Within DFT (r2SCAN), AgZn3 [Imm2] is found to have a bare Drude plasma energy of 8.87 eV, a lowest principal unscreened plasma frequency of 8.69 eV, a position of the lowest plasmon resonance of 11.52 eV, a −Re(ε)/Im(ε) at a wavelength of 633 nm of 0.20, an opaque-surface solar absorptance α_sol of 24 % and a daylight transmittance of a 10 nm film of 13 %.

A Sr-for-Ba substitution in B1 BaSe (defect formation energy minimized over growth conditions) was studied in r²SCAN+rVV10 with HSE06 band edges, where its E_form (EF at midgap) equals 0.02 eV.